According to PBEsol+DMFT, tetragonal nickel dioxide [I4_1/amd] has a long-time d-shell moment in the paramagnet (maximum over sites) of 0.071 μB, a highest instantaneous on-site magnetic moment of the d electrons of 1.265 μB and a quasiparticle mass enhancement of 1.203.